At the r2SCAN+U level, the (010) surface plane of MnNa2GeO4 [#7] (NaMnO-terminated, with O, O and Ge beneath, from the bulk band edges) shows a surface ionisation energy of 4.82 eV.